{"formula": "double perovskite CaO₆Sr₂W", "sg": "P2₁/c, no. 14", "xc": "r2SCAN meta-GGA", "electron Fröhlich parameter αe": 3.06, "polaronic binding energy of a conduction electron [meV]": 216, "electron polaron effective mass [m0]": 2.1, "⟨ħω_LO⟩ [meV]": 68}
{"formula": "AcClHI", "sg": "R3m, no. 160", "xc": "r2SCAN+rVV10", "hole effective mass in the ab plane [m0]": 1.6, "mh* (∥ c) [m0]": 12}
{"formula": "InSbTe₂", "sg": "P4/mmm, no. 123", "xc": "r2SCAN+rVV10", "atomic volume [A^3/atom]": 30.4}
{"formula": "K2CuP2O7", "sg": "Pnma", "xc": "r2SCAN meta-GGA", "C11 [GPa]": 42.7, "C12 [GPa]": 18.5, "C13 [GPa]": 17.9, "C22 [GPa]": 168, "C23 [GPa]": 28.8, "C33 [GPa]": 44.2}
{"formula": "Ba₂Ni₂Zn", "sg": "Immm, no. 71", "xc": "r2SCAN meta-GGA", "real part ε1 of the complex permittivity for 633 nm light": -2.4, "imaginary permittivity ε″ at 633 nm": 13}
{"formula": "BiFeO₆Sr₂", "sg": "P2₁/m, no. 11", "xc": "r2SCAN+U", "calculated minimum vertical gap between the valence and conduction bands [eV]": 1.42}
{"formula": "Ge", "sg": "P43212", "case": "(100) surface, 5.9 Å film, hydrogen-capped", "xc": "PET-OMat-S (machine-learned potential)", "excess energy per unit surface area vs. the bulk and free H₂ molecules [J m-2]": 0.308}
{"formula": "RuRh5Pd2", "sg": "I4/mmm", "xc": "r2SCAN meta-GGA", "bare conduction-electron plasma energy Ep [eV]": 6.46, "lowest principal unscreened plasma frequency [eV]": 5.57, "lowest bulk plasmon energy [eV]": 8.80, "plasmonic figure of merit −ε′/ε″ at 633 nm": 1.1, "solar absorptance at zero transmittance [%]": 17, "fraction of daylight transmitted by a 10-nm-thick film [%]": 11}
{"formula": "FrBiS2", "sg": "R-3m", "xc": "r2SCAN shifted to the HSE06 gap+SOC", "refractive index perpendicular to the c axis at 589 nm": 3.74, "refractive index for 589 nm light polarised parallel to the c-axis": 3.18}
{"formula": "Ta₄Te₁₀W", "sg": "R3m, no. 160", "xc": "r2SCAN+rVV10", "ρ_calc [g/cc]": 8.962, "average nearest-neighbour interatomic distance [Å]": 2.779, "unit-cell parameter a [Å]": 3.660, "unit cell dimension c [Å]": 104.7, "avg. NN distance at the W site (6 neighbors) [Å]": 2.745}
{"formula": "NPtSr₂Zn", "sg": "P2₁/m, no. 11", "xc": "r2SCAN meta-GGA", "C11 [GPa]": 93.8, "C12 [GPa]": 57.1, "C13 [GPa]": 34.3, "C22 [GPa]": 91.4, "C23 [GPa]": 43.1, "C33 [GPa]": 77.1}
{"formula": "Ba3Zr2O7", "sg": "I4/mmm", "case": "Cl on O's site, site 4e at 0 0 0.31", "xc": "r2SCAN with HSE06 band edges", "remark": "further charges may be stable", "(+/0) thermodynamic transition level above the valence band edge [eV]": 4.68, "(+/0) thermodynamic transition level below the conduction band edge [eV]": 0.00}
{"formula": "cubic double perovskite MgO₆Pb₂W", "xc": "r2SCAN meta-GGA", "energy above the ground-state hull [meV/atom]": 16, "E_coh per atom [eV/atom]": 5.32, "ρ_calc [g/cc]": 9.42, "SOC-corrected formation energy [eV/atom]": -2.009, "measured": "MgO6Pb2W (C2221): density = 9190 kg/m³"}
{"formula": "Nb5CN4", "sg": "R-3m", "case": "at 10 GPa", "xc": "DFT-LDA", "calculated bandgap [eV]": 0.00}
{"formula": "AgIMg₂O₆", "sg": "R3, no. 146", "xc": "HSE06 hybrid DFT", "remark": "doubtful", "calculated max. energy gap near EF [eV]": 2.325}
{"formula": "AsBaBrMg", "sg": "P4/nmm, no. 129", "xc": "DFT (PBEsol)", "static εr": 17.3}